Formula	Symmetry	Case	Functional	Isomer shift (IS) at the Ir site relative to Ir metal [mm/s]
BaLa2Ir	R-3m	193Ir Mössbauer spectrum	r2SCAN	3.69
orthorhombic YIrB4	Pbam	193Ir Mössbauer parameters	r2SCAN	-0.09